Computed values

orthorhombic intermetallic Hf₆ZrNb (space group No. 38) by r2SCAN => volume-normalized absorption cross section of a small nanosphere in water (400–700 nm) 14 μm²/μm³, volume-normalized absorption cross section of a small nanosphere in water (700–1350 nm) 4.0 μm²/μm³
monoclinic FeHC₅O₄ (space group No. 12) by r2SCAN => volume-normalized absorption cross section of a small nanosphere in water (400–700 nm) 2.8 μm²/μm³, volume-normalized absorption cross section of a small nanosphere in water (700–1350 nm) 4.6 μm²/μm³
Sc2ZrSe (space group Cmcm) by r2SCAN => volume-normalized absorption cross section of a small nanosphere in water (400–700 nm) 17 μm²/μm³, volume-normalized absorption cross section of a small nanosphere in water (700–1350 nm) 6.1 μm²/μm³
tetragonal intermetallic Ti₄Rh₁₅Sn (space group No. 123) by r2SCAN => volume-normalized absorption cross section of a small nanosphere in water (400–700 nm) 7.4 μm²/μm³, volume-normalized absorption cross section of a small nanosphere in water (700–1350 nm) 2.9 μm²/μm³
tetragonal intermetallic Zr₆AuAl (space group No. 123) by r2SCAN => volume-normalized absorption cross section of a small nanosphere in water (400–700 nm) 16 μm²/μm³, volume-normalized absorption cross section of a small nanosphere in water (700–1350 nm) 3.9 μm²/μm³
tetragonal intermetallic Sc₂ZrRh₃ (space group No. 123) by r2SCAN => volume-normalized absorption cross section of a small nanosphere in water (400–700 nm) 19 μm²/μm³, volume-normalized absorption cross section of a small nanosphere in water (700–1350 nm) 7.2 μm²/μm³
monoclinic lanthanum rhodium silicide La₃Rh₂Si₄ (space group No. 12) by r2SCAN => volume-normalized absorption cross section of a small nanosphere in water (400–700 nm) 17 μm²/μm³, volume-normalized absorption cross section of a small nanosphere in water (700–1350 nm) 6.1 μm²/μm³
orthorhombic intermetallic CaScAg₄ (space group No. 65) by r2SCAN => volume-normalized absorption cross section of a small nanosphere in water (400–700 nm) 25 μm²/μm³, volume-normalized absorption cross section of a small nanosphere in water (700–1350 nm) 7.7 μm²/μm³